Calculated properties

1. Pm-3m BaSnO3(110) on P41212 SiO2(100): r²SCAN+rVV10 with HSE06 band edges valence-band offset (film minus the substrate) 1.44 eV, conduction-band offset (film minus the substrate) -3.53 eV
2. film of cubic ZnGa2O4(111) on orthorhombic FeAs2(001), lattice match 2: r²SCAN+rVV10 with HSE06 band edges valence-band offset (film minus the substrate) -3.01 eV, conduction-band offset (film minus the substrate) 0.0810 eV
3. film of rhombohedral RbNdS2(10-11) on tetragonal K2PtCl4(111): r²SCAN+rVV10 with HSE06 band edges (remark: 4f levels left out) valence-band offset (film minus the substrate) 1.24 eV, conduction-band offset (film minus the substrate) 1.25 eV
4. C2/c PrNbO4(110) on P63mc CdS(11-20): r²SCAN+rVV10 with HSE06 band edges (remark: 4f levels left out) valence-band offset (film minus the substrate) -0.26 eV, conduction-band offset (film minus the substrate) 2.78 eV